Q: What does r2SCAN linear response give for MgNiTc2O6 (magnesium nickel technetium oxide) (R32) (transition: Néel)?
A: The T_N^MFA (linear response) is 675 K, the linear-response Curie–Weiss temperature Θ_CW is -609 K, the spin-wave bandwidth (linear response) is 171 meV and the spin-wave speed c from linear-response exchange parameters is 48.8 km/s.

Task: estimate the r2SCAN linear response, mean field result for LiNi2FeO4 (lithium nickel iron oxide) (I4/mmm) (transition: Néel).
Answer: T_N^MFA (linear response) 647 K

Q: What does r2SCAN linear response, mean field give for CoCdH3 (Pm-3m)?
A: The T_N^MFA (linear response) is 1320 K.